DFT results

r2SCAN+U predicts that Cu$_2$MnCr$_3$O$_8$ (#166) has a magnetic polarization J of 0.89 T and a spin polarisation at the Fermi level of 100 %.
r2SCAN predicts that Y$_6$Rh$_2$Ag (#71) has a magnetic polarization J of 0.035 T and a spin polarisation at the Fermi level of -5 %.
r2SCAN gives henmilite Ca$_2$Cu[B(OH)$_4$]$_2$(OH)$_4$ (#2) a magnetic polarization J of 0.049 T.
r2SCAN+rVV10 predicts that Na2PuCdSb2 (Pmc21) has a magnetic polarization J of 0.42 T and a spin polarisation at the Fermi level of 78 %.
r2SCAN predicts that UFeGeN (P4/nmm) has a magnetic polarization J of 0.74 T and a spin polarisation at the Fermi level of 17 %.
r2SCAN+U gives RbCe(CO$_3$)$_2$ (#15) a magnetic polarization J of 0.079 T.
r2SCAN+U gives CrNbVO6 (P42nm) a magnetic polarization J of 0.49 T.
r2SCAN predicts that Sr$_6$NiAg (#163) has a magnetic polarization J of 0.001 T and a spin polarisation at the Fermi level of -7 %.
r2SCAN predicts that Ni2MnAl (I4/mmm) has a magnetic polarization J of 1.17 T and a spin polarisation at the Fermi level of -21 %.
r2SCAN predicts that Ni$_3$Pt$_4$ (#146) has a magnetic polarization J of 0.51 T and a spin polarisation at the Fermi level of -63 %.
r2SCAN+U+rVV10 predicts that K3Na8Fe(NO3)2(SO4)6·6H2O (R-3) has a magnetic polarization J of 0.071 T.
r2SCAN gives Ba$_4$InBi (#15) a magnetic polarization J of 0.034 T and a spin polarisation at the Fermi level of 39 %.
r2SCAN gives NiRhPd (#25) a magnetic polarization J of 0.56 T and a spin polarisation at the Fermi level of -17 %.
r2SCAN predicts that V$_6$FeRu$_5$ (#71) has a magnetic polarization J of 0.066 T and a spin polarisation at the Fermi level of 50 %.
r2SCAN gives VO2(B) (C2/m) a magnetic polarization J of 0.34 T and a spin polarisation at the Fermi level of 100 %.
r2SCAN gives Ti$_5$CoRh$_4$ (#123) a magnetic polarization J of 0.16 T and a spin polarisation at the Fermi level of 23 %.
r2SCAN+rVV10 predicts that Pb$_3$EuCl$_8$ (#166) has a magnetic polarization J of 0.23 T and a spin polarisation at the Fermi level of 76 %.
r2SCAN gives Mn$_6$CoPt (#123) a magnetic polarization J of 0.76 T and a spin polarisation at the Fermi level of -63 %.
r2SCAN+rVV10 predicts that C$_5$H$_{18}$CeClO$_{10}$ (#2) has a magnetic polarization J of 0.037 T.
r2SCAN+U gives Sr$_4$NiFe$_3$O$_{12}$ (#229) a magnetic polarization J of 0.63 T and a spin polarisation at the Fermi level of 1 %.
r2SCAN+rVV10 predicts that K$_4$Pu$_3$ZrTe$_8$ (#166) has a magnetic polarization J of 0.33 T and a spin polarisation at the Fermi level of 100 %.
r2SCAN predicts that La5Ge3 (P63/mcm) has a magnetic polarization J of 0.12 T and a spin polarisation at the Fermi level of 39 %.
r2SCAN predicts that Am$_2$O$_2$Br (#12) has a magnetic polarization J of 1.44 T and a spin polarisation at the Fermi level of 100 %.
r2SCAN predicts that NaPuW$_2$O$_8$ (#82) has a magnetic polarization J of 0.36 T.